DFT results

1. Ni4Cd3Al [I4/mmm, tetragonal], on the lattice of Pd4Cd3Al: r2SCAN elastic tensor component C33 64.22 GPa, elastic tensor component C44 35.59 GPa, vt (polycrystal) 1.611 km/s, θD^el 212.5 K
2. Na3InP2O8 [C2/m, monoclinic], Si_P, 1 in 8: evGW0@r²SCAN (remark: doubtful) calculated maximum bandgap in the neighbourhood of the Fermi energy 3.317 eV
3. Ti5NbIn6 [Immm]: r2SCAN ΔHf -0.2 eV/atom
4. TlAu(IO3)4 [C2, monoclinic]: r2SCAN energy above hull (E_hull) 0.0 meV atom⁻¹, cohesive energy (E_coh) 2.81 eV/atom, density 6.10 g/cm3, ΔEf with SOC -0.310 eV/atom
5. Mg3FeCr8O16 [P1]: r²SCAN+U B/G 2.55, vl 7.93 km/s, shear-wave speed cs 4.03 km/s, average sound speed v_avg 4.51 km/s, θ_Debye 615 K, glass limit of κ_lat 1.9 W m-1 K-1
6. Pna21 CdP2(100) on F-43m ZnTe(110): r²SCAN+rVV10 with HSE06 band edges band offset VBM(CdP2) − VBM(ZnTe) 0.25 eV, band offset CBM(CdP2) − CBM(ZnTe) 0.33 eV
7. ordered Cd0.5Zn0.5BAs2(110) surface [I-42m, tetragonal]: r²SCAN+rVV10 specific surface energy 0.8 J m-2
8. ZrGeO4 [I41/a, tetragonal]: r2SCAN lowest Γ-point phonon frequency excluding acoustic modes (imaginary reported as negative) 169.2 cm⁻¹, lattice thermal conductivity (κxx + κyy + κzz)/3 at room temperature 13.30 W m-1 K-1, phonon thermal conductivity perpendicular to the c-axis at room temperature 15.23 W m-1 K-1, c-axis phonon thermal conductivity κph at room temperature 9.435 W m-1 K-1, average lattice thermal conductivity of the isotopically pure crystal at room temperature 13.60 W m-1 K-1
9. YInSeS [P-6m2, hexagonal]: r²SCAN+rVV10 r.m.s. amplitude of thermal vibration of Y along the c-axis at T = 298 K 0.114 Å, root-mean-square displacement of yttrium perpendicular to the c axis at 298 K 0.083 Å, r.m.s. amplitude of thermal vibration of In along the c-axis at T = 298 K 0.341 Å, root-mean-square displacement of indium perpendicular to the c axis at 298 K 0.166 Å, r.m.s. amplitude of thermal vibration of Se along the c-axis at T = 298 K 0.102 Å, root-mean-square displacement of selenium perpendicular to the c axis at 298 K 0.096 Å
10. Ca2GeS3 [Immm]: r²SCAN + spin-orbit coupling intrinsic carrier density at 900 K 3.7e+15 cm^-3
11. NaLi2GdBi2 [P-3m1, trigonal]: r2SCAN average electron effective mass 0.53 m0
12. V3Al [P4/mmm, tetragonal]: AM05 lowest Γ-point phonon frequency excluding acoustic modes (imaginary reported as negative) 184.3 cm⁻¹